DFT results

LiSr4Nb3O12 (Im-3m) by MACE-MPA-0 (machine-learned potential) → cell volume (40 atoms) 541.3 Å³
MgIrZn2O6 (R3) by MACE-MPA-0 (machine-learned potential) → unit cell volume (hexagonal axes) 327.0 Å³, number of atoms in the cell 30
V3Al2N (P4132) by DFT (PBEsol) → conventional cell volume (24 atoms) 282.6 Å³
Mg3ZnTi2O8 (R-3m) by SevenNet-l3i5 (machine-learned potential) → conventional cell volume (hexagonal axes) 458.3 Å³, number of formula units Z 3
TaNb2Tc3 (P4/mmm) by r2SCAN meta-GGA → conventional cell volume 95.94 Å³, number of formula units Z 1
PbZrN2 (I-42d) by r2SCAN meta-GGA → cell volume V 298.0 Å³, number of formula units Z 4, volume per atom 18.62 Å³
PdAu2Al4 (R-3m) by N12 → unit-cell volume (hexagonal axes) 366.9 Å³, number of atoms in the cell 21
CaZrN2 (R-3m) by vdW-DF3-opt2 → cell volume V (hexagonal axes, Z = 3) 157.9 Å³